Calculated properties

With MACE-MPA-0 (machine-learned potential), we obtain for BaSnZr2O6 in Cmcm a volume of the unit cell (Z = 4) of 614.3 Å³. Calculations on monoclinic AlCuNi in Cm with MACE-MPA-0 (machine-learned potential) yield a volume of the unit cell (12 atoms) of 147.2 Å³. With SCAN+rVV10, we obtain for chalcopyrite cadmium germanium arsenide a volume of the unit cell (16 atoms) of 398.6 Å³ and a volume per atom of 24.91 Å³. Calculations on 1T-hafnium ditelluride in P$\bar{3}$m1 with revTPSS yield a volume of the unit cell of 89.31 Å³ and a number of atoms in the cell of 3.